Simulation summary

r2SCAN+rVV10 with HSE06 band edges predicts that a vacancy on the S sublattice (V_S) in ordered CuInTe1.5S0.5 [C2] (in the growth that favours it most) has a defect formation enthalpy with the Fermi energy at midgap of 1.32 eV.
r2SCAN+rVV10 predicts that SnCrCsS4 [Pm] has a modulus of the chromium nuclear quadrupole coupling e²Qq/h of 1.96 MHz, a highest Cr NQR frequency of 1.00 MHz, a V_zz(Sn) of -3.18 ×10²¹ V/m² and a tin electric field gradient (EFG) asymmetry parameter of 0.33.
DFT (r2SCAN) gives the 121Sb nuclear gamma resonance (NGR) spectrum of Mo2SmSbO9 [C2/c] an antimony isomer shift referenced to InSb of -3.77 mm/s, a nuclear quadrupole coupling constant of antimony of 17.54 mm/s, a V_zz(Sb) of -40.0 ×10²¹ V/m² and an antimony electric field gradient (EFG) asymmetry parameter of 0.04.
r2SCAN+rVV10 and r2SCAN predicts that wurtzite MgTe has an average ħω_LO of 36 meV.
DFT (r2SCAN) predicts that a-Zr0.8Ti0.2O1.22N0.52 on top of GaN (remark: a learned potential made the glass) has a density of the insulating layer of 5.111 g/cc and a gate dielectric optical permittivity ε_opt of 5.788.
DFT (r2SCAN) gives Zn4Pd2Y3 [C2/m] a theoretical bandgap energy of 0.00 eV.
DFT (r2SCAN) predicts that Al5Mn [P-62m] has a Mn 3d PDOS per atom integrated over occupied states of 5.9, a band center ε_3d − E_F of occupied Mn states of -2.32 eV, an Al 3p PDOS per atom integrated over occupied states of 2.2 and a band center ε_3p − E_F of occupied Al states of -4.42 eV.
hybrid DFT (HSE06) predicts that Ni2AsO4F [Cc] (temperature: 300) has a four-phonon scattering rate normalized to the total rate for heat-carrying phonons at 300 K (BTE at the HSE06 level) of 5.1 % and a mean free path above which phonons carry half of the heat at 300 K (Boltzmann transport, HSE06) of 44.6 nm.
r2SCAN+rVV10 and r2SCAN predicts that half-Heusler RhThSb has an average ħω_LO of 19 meV.
DFT (r2SCAN) gives CrYOSe2 [C2/m] a maximum spin moment within an atomic sphere of 2.88 μ_B.
Measurements on unstrained Sb2S3 (antimonite, Pnma) find a band gap of 1.7 eV. HISS+SOC gives Sb2S3 [P21/c] (-0.8% biaxial strain in the (010) plane) a theoretical bandgap energy of 2.47 eV.
hybrid DFT (HSE06) predicts that ScMgSi2 [P4/mmm] (remark: without LO-TO splitting) has a maximum zone-center phonon frequency (no LO-TO splitting) of 326 cm⁻¹.
DFT (PBEsol) predicts that SnNiLa [P4/nmm] has an atomic volume of 22.1 Å³/atom.
hybrid DFT (HSE06) gives BiRb3Se3(210) surface [P213] (Bi termination above Rb, from the bulk band edges) a surface ionization potential of 4.56 eV.
r2SCAN + SOC predicts that conduction electrons in HgAg2SiO4 [Fmm2] (remark: The undoped crystal's own electrons and holes change the coefficient by 10 μV/K or more up to 10¹⁹ per cm³ at 300 K, up to 10¹⁹ at 600 K and up to 10²⁰ at 900 K, and the second set's often at heavier doping and lower temperature too. Those values hang on the gap, and on giving electrons and holes the same relaxation time. r2SCAN usually makes a gap too narrow. HSE06 gives these bands a gap of 1.09 eV) has a thermoelectric power (TEP) at 900 K with doping of 1e+18 per cubic centimetre of -90 μV K⁻¹, a thermoelectric power (TEP) at 900 K with doping of 1e+19 per cubic centimetre of -92 μV K⁻¹ and a thermoelectric power (TEP) at 900 K with doping of 1e+20 per cubic centimetre of -97 μV K⁻¹.
r2SCAN+rVV10 predicts that P63/mmc Nb2AlC(0001) on P63mc AlN(11-20), fit 3 has a shortest interatomic distance across the interface of 2.24 Å and an interface dipole Δ of 1.38 eV.